(112)-oriented tetragonal Pt5SnSi surface (space group P4/mmm, #123) | DFT-r2SCAN | surface formation energy: 1.60 J m-2
(100)-oriented D022 WNi3 surface, thickness t = 8.9 Å | optB86b-vdW (remark: doubtful: it includes the strain energy of another functional's geometry) | surface formation energy: 3.08 J m-2
(100)-oriented tetragonal Mg2Ru2P surface (space group P4/mbm, #127), thickness t = 6.0 Å | HSEsol (remark: doubtful: it includes the strain energy of another functional's geometry) | surface formation energy: 2.05 J m-2
TiFeCoAl (space group F-43m), (311) surface, no spin | r²SCAN+rVV10 (remark: may be polar) | surface formation energy: 3.69 J m-2
(11-20)-oriented hexagonal Au3Ag2In surface (space group P-6m2, #187), thickness t = 5.9 Å | DFT-HSE06 (remark: doubtful: it includes the strain energy of another functional's geometry) | surface formation energy: 0.72 J m-2
(100)-oriented orthorhombic HfAs2 surface (space group Pnma, #62), top layer As, then As and Hf | DFT-r2SCAN | surface formation energy: 1.30 J m-2
(001)-oriented orthorhombic RbLiBr2 surface (space group Immm, #71), thickness t = 7.7 Å | DFT-r2SCAN | surface formation energy: 0.24 J m-2
Ag2CuInS4 (space group I-4), (100) surface, 5.6 Å film | HSEsol (remark: doubtful: it includes the strain energy of another functional's geometry) | surface formation energy: 0.21 J m-2
(110)-oriented orthorhombic LaIrGe2 surface (space group Cmcm, #63) | DFT-r2SCAN | surface formation energy: 1.22 J m-2
Ag4Si (space group P-421c), (001) surface, 8.6 Å film | DFT-HSE06 (remark: doubtful: it includes the strain energy of another functional's geometry) | surface formation energy: 1.09 J m-2
(0001)-oriented rhombohedral Sb2SeS2 surface (space group R3m, #160) | r²SCAN+rVV10 | surface formation energy: 0.16 J m-2
(100)-oriented orthorhombic BaCu2Te2 surface (space group Pnma, #62), top layer Ba, then Te | r²SCAN+rVV10 | surface formation energy: 0.67 J m-2
BeAl2SiN4 (space group I-42m), (102) surface | r²SCAN+rVV10 | surface formation energy: 2.80 J m-2
(113)-oriented tetragonal TiNb4Mo3 surface (space group P4/mmm, #123) | DFT-r2SCAN | surface formation energy: 2.68 J m-2
(110)-oriented tetragonal Zr3Si surface (space group P4_2/n, #86) | DFT-r2SCAN | surface formation energy: 1.83 J m-2
(105)-oriented tetragonal Sr2Cu2ZnO2Te2 surface (space group I4/mmm, #139) | DFT-r2SCAN | surface formation energy: 0.52 J m-2
(111)-oriented orthorhombic LiAuS surface (space group Fddd, #70), top layer half a layer of Au, then Li | DFT-r2SCAN | surface formation energy: 0.66 J m-2
(12-2)-oriented monoclinic Na5Mn2AlF12 surface (space group P2_1/c, #14) | r²SCAN+U | surface formation energy: 0.56 J m-2
(0001)-oriented trigonal K2TiF6 surface (space group P-3m1, #164), top layer K, then 3 F | DFT-r2SCAN | surface formation energy: 0.20 J m-2
MnTiO3 (space group R3c), (11-20) surface | r²SCAN+U | surface formation energy: 1.31 J m-2
(111)-oriented orthorhombic NiF2 surface (space group Pbcn, #60) | r²SCAN+rVV10 | surface formation energy: 0.97 J m-2
MgCd2Se3 (space group Cmc21), (310) surface | DFT-r2SCAN | surface formation energy: 0.38 J m-2
(110)-oriented cubic V3Ga2N surface (space group P4_132, #213) | DFT-r2SCAN | surface formation energy: 1.86 J m-2
(211)-oriented tetragonal LaCo2P4 surface (space group I4/mmm, #139), spin-unpolarized | DFT-PBEsol | surface formation energy: 1.15 J m-2